{"formula": "Sc2TiO5", "sg": "Pnma", "xc": "r²SCAN", "electron Frohlich coupling": 4.85, "electron polaron binding [meV]": 398, "mean longitudinal polar phonon [meV]": 79}